First-principles data

In₂GeSe (I-42d, No. 122) by r2SCAN+rVV10 → ΔEf -0.3 eV atom⁻¹
ordered AlTe₀.₂₅S₀.₇₅ (Cm, No. 8) by HSE06+D3(BJ) (remark: doubtful) → harmonic mean of the directional hole effective masses 0.397 m0
BaBiAlO₄ (P2₁/m, No. 11), at T = 300 K by DFT-r2SCAN → third-order force as a percentage of the second-order force for classical thermal displacements 16, four-phonon percentage of the total scattering rate of heat-carrying phonons 23, percentage of κ_lat carried by phonon coherences 20
rhombohedral LaCuO₂(11-20) grown on orthorhombic TlI(001), coincidence cell 2 by r2SCAN+rVV10 with HSE06 band edges → valence band lineup (LaCuO₂ measured from TlI) -0.139 eV, conduction band lineup (LaCuO₂ measured from TlI) 1.43 eV
diamond cubic Si (Fd-3m), Al on Si's site next to interstitial Si by DFT-r2SCAN (remark: Al_Si–Si_i(+2) has rearranged away from the named sites; Al_Si–Si_i(+1) has rearranged away from the named sites) → (+2/+1) thermodynamic transition level above the valence band edge -0.02 eV
CsPuSnI6 (P312) by r2SCAN+rVV10 → density of states effective mass for electrons 18 m0, effective density of states in the conduction band at room temperature 1.9e+21 cm^-3, energy difference from the first conduction band to the next with the same spin 0.00 eV, absolute energy difference between the majority- and minority-spin conduction band edges 1.68 eV, mdh* 14 m0, valence band effective density of states Nv at room temperature 1.3e+21 cm^-3
SbF5 (C2/c), electrons by HSE06+SOC → Seebeck coefficient (1e+18 cm⁻³ doping, 900 K) -614 μV/K, Seebeck coefficient (1e+19 cm⁻³ doping, 900 K) -416 μV/K, Seebeck coefficient (1e+20 cm⁻³ doping, 900 K) -225 μV/K, Seebeck coefficient (1e+21 cm⁻³ doping, 900 K) -79 μV/K
Bi4Ge3O12 (I-43d) by revPBE → shear modulus of a randomly oriented polycrystal 35.8 GPa, E (polycrystalline average) 80.8 GPa, isotropic transverse contraction ratio 0.128, C11 84.1 GPa, C12 12.2 GPa, C13 12.2 GPa [expt.: C11 = 115.8 GPa (single crystal, 298 K), C12 = 27 GPa (single crystal, 298 K)]
KLiPdF₆ (P312, No. 149) by SevenNet-0 (machine-learned potential) → wavenumber of the lowest-lying optical phonon at the Brillouin zone centre (negative if imaginary) 82.68 cm-1
Mg2Pt3As (R-3m), on the lattice of Mg2Ni3As by SevenNet-0 (machine-learned potential) → wavenumber of the lowest-lying optical phonon at the Brillouin zone centre (negative if imaginary) -93.36 cm-1
SrAg₂SiSe₂S₂ (C2, No. 5) by DFT-r2SCAN → Vzz(Se) 21.9 ×10²¹ V/m², electric field gradient asymmetry η at the selenium nucleus 0.70, Vzz(S) 9.52 ×10²¹ V/m², electric field gradient asymmetry η at the sulfur nucleus 0.67, S NQCC (absolute value) 16.0 MHz, max. NQR freq. (S) 8.57 MHz
Ca₂MgRh₄As₃ (P-4m2, No. 115) by DFT-r2SCAN → Ca 3d contribution to N(EF) in states per eV per Ca atom 0.39, Rh 4d contribution to N(EF) in states per eV per Rh atom 0.67, As 4s contribution to N(EF) in states per eV per As atom 0.022, As 4p contribution to N(EF) in states per eV per As atom 0.60
Rb₆I₃Br₂Cl (C2/m, No. 12) by r2SCAN+rVV10 → ΔEf -1.9 eV atom⁻¹
wurtzite CdS, point defect Co_{Cd}, growth conditions most conducive to defect formation by r2SCAN+rVV10 with HSE06 band edges → formation energy (charge +1, Fermi level at VBM) -0.02 eV, formation energy (charge 0, Fermi level at VBM) 0.20 eV, formation energy (charge -1, Fermi level at VBM) 2.79 eV
Li₂FeSnO₄ (C2/c, No. 15) by r2SCAN+U → oxygen 2p occupation number per atom 5.2, occupied O 2p band centre relative to the VBM -3.91 eV
LaCo2Ge2 (I4/mmm) by MS0 → near-Fermi-level density of states (DOS, window half-width ≈ 0.4 eV) 0.494 states/eV per atom
FePd2Au (P4/mmm), spins parallel by AM05 → magnetic moment per atom 0.9 Bohr magnetons per atom
La₂Pt₄CuAs₃ (P-4m2, No. 115) by DFT-r2SCAN → bare conduction-electron plasma energy Ep 3.49 eV, smallest principal value of unscreened ħω_p 2.07 eV, lowest plasmon energy 13.55 eV, solar energy absorption of an opaque layer 50 %, visible light transmittance of a 10 nm film 29 %, spectral width of the hyperbolic regime 0.00 eV
Na₄NiRuO₆ (C2, No. 5) by r2SCAN+U → hole effective mass at 9° from the normal to the bc plane 6.8 m0, effective mass of holes in the b direction 12 m0, hole eff. mass (9° from c) 31 m0
Lu7YO12 (I212121) by DFT-r2SCAN → position of the strongest infrared absorption band 291 cm-1, absolute infrared intensity of the most intense band 2103 km/mol, total infrared intensity 14947 km/mol, maximum polar LO phonon wavenumber 618 cm-1
CuAsSe (Pnma, No. 62) by DFT-PBEsol → wavenumber of the lowest-lying optical phonon at the Brillouin zone centre (negative if imaginary) 35.78 cm-1, lattice thermal conductivity (κxx + κyy + κzz)/3 at room temperature 7.075 W/m·K, average lattice thermal conductivity of the isotopically pure crystal at room temperature 7.151 W/m·K
NiAlS2 (I212121) by r2SCAN+U and HSE06 → 44 component of the elastic stiffness tensor in Voigt notation 47.8 GPa, 55 component of the elastic stiffness tensor in Voigt notation 26.7 GPa, 66 component of the elastic stiffness tensor in Voigt notation 46.3 GPa, 15 component of the elastic stiffness tensor in Voigt notation -15.1 GPa, 25 component of the elastic stiffness tensor in Voigt notation 7.2 GPa, 35 component of the elastic stiffness tensor in Voigt notation 10.6 GPa
Hf₂CN (R3m, No. 160), point defect Si_{C}, on 1 of 7 sublattice sites by r2SCAN+D3(BJ)-ATM → near-Fermi-level density of states (DOS, window half-width ≈ 0.4 eV) 0.293 states/eV per atom
rutile ZnF₂ (P4₂/mnm, No. 136) by DFT-r2SCAN → density of states effective mass for electrons 0.45 m0, effective density of states in the conduction band at room temperature 7.6e+18 cm^-3, mh* 2.8 m0, mdh* 4.7 m0, valence band effective density of states Nv at room temperature 2.6e+20 cm^-3, energy separation between the two highest valence bands 0.00 eV